{"compound": "GdYb(PO4)2", "space_group": "No. 119", "method": "DFT-r2SCAN", "hull distance [meV per atom]": 4, "cohesive energy Ec [eV atom⁻¹]": 6.12, "density [g/cm³]": 5.98, "ΔHf (incl. SOC) [eV atom⁻¹]": -3.168}
{"compound": "MgZnW2N4", "space_group": "P-3m1", "method": "DFT-r2SCAN", "hull distance [meV per atom]": 17, "cohesive energy Ec [eV atom⁻¹]": 5.53, "density [g/cm³]": 10.93, "ΔHf (incl. SOC) [eV atom⁻¹]": -0.727}